Computed values

Rb2BaO2 [P-3m1] by r²SCAN+rVV10 => cell volume V (5 atoms) 121.0 Å³
FeAlTiO5 [C2/m] by r²SCAN+U => cell volume V (Z = 4) 348.2 Å³
Sc2Pd2Sn [P4/mbm] by PET-OMAD-S (machine-learned potential) => cell volume V 185.3 Å³, number of formula units Z 2
Zr5Sn2Sb2 [Cmcm] by DFT (r2SCAN) => cell volume V 803.5 Å³, number of formula units Z 4
GaF3 [R-3c] by rVV10 => cell volume V (hexagonal axes) 282.5 Å³, number of formula units Z 6
Cu2In2SSe3 [C2] by HISS+SOC => cell volume V 378.5 Å³, number of formula units Z 2, volume per atom 23.66 Å³
TaWCo9Cu [R3m] by EAM (force field) => cell volume V (hexagonal axes) 431.6 Å³, number of atoms in the cell 36, volume per atom 11.99 Å³
RbMn2Zn2As3 [R-3m] by r²SCAN+rVV10 => cell volume V (hexagonal axes, 24 atoms) 533.0 Å³